Q: What does r2SCAN+U and HSE06 give for CaNiAsO5H [P212121]?
A: The highest thickness-shear piezoelectric coupling K² is 0.1 %, the thin-film piezo coefficient e31f (max.) is 0.07 C m⁻² and the largest piezoelectric energy harvesting (PEH) figure of merit is 0.06 GPa.

Task: estimate the r2SCAN result for BiGaO2S [P4mm].
Answer: highest thickness-shear piezoelectric coupling K² 19.6 %, thin-film piezo coefficient e31f (max.) 1.60 C m⁻² and largest piezoelectric energy harvesting (PEH) figure of merit 9.0 GPa

Q: What does r2SCAN+U and HSE06 give for GaMnMgO4 [P4122]?
A: The highest thickness-shear piezoelectric coupling K² is 0.0 %, the thin-film piezo coefficient e31f (max.) is 0.00 C m⁻² and the largest piezoelectric energy harvesting (PEH) figure of merit is 0 GPa.

Q: What does r2SCAN give for zirconium oxide [Pca21]?
A: The highest thickness-shear piezoelectric coupling K² is 2.5 %, the thin-film piezo coefficient e31f (max.) is 1.54 C m⁻² and the largest piezoelectric energy harvesting (PEH) figure of merit is 9.5 GPa.

Q: What does r2SCAN+U and HSE06 give for CrHPO3·2H2O [P212121]?
A: The highest thickness-shear piezoelectric coupling K² is 1.4 %, the thin-film piezo coefficient e31f (max.) is 0.24 C m⁻² and the largest piezoelectric energy harvesting (PEH) figure of merit is 1.1 GPa.

Task: estimate the r2SCAN+rVV10 and r2SCAN result for CdMg2Te3 [Cc].
Answer: highest thickness-shear piezoelectric coupling K² 1.3 %, thin-film piezo coefficient e31f (max.) 0.14 C m⁻² and largest piezoelectric energy harvesting (PEH) figure of merit 0.3 GPa

Task: estimate the r2SCAN+U and HSE06 result for MoCrAlO6 [P42nm].
Answer: highest thickness-shear piezoelectric coupling K² 1.5 %, thin-film piezo coefficient e31f (max.) 0.62 C m⁻² and largest piezoelectric energy harvesting (PEH) figure of merit 1.9 GPa

Task: estimate the r2SCAN result for CuNd3SiS7 [P63].
Answer: highest thickness-shear piezoelectric coupling K² 4.8 %, thin-film piezo coefficient e31f (max.) 0.72 C m⁻² and largest piezoelectric energy harvesting (PEH) figure of merit 3.7 GPa